Mo3CrNb2 [R-3m] by r2SCAN+rVV10 => unit cell volume (hexagonal axes, 18 atoms) 290.9 Å³